Simulation summary

* SrCaLaFe3O9 [P3m1]: r²SCAN (remark: doubtful: the cell and its end members may not have kept one structure) formation energy referenced to the P-3m1 phases of Sr2LaFe3O9 and Ca2LaFe3O9 1.263 meV per atom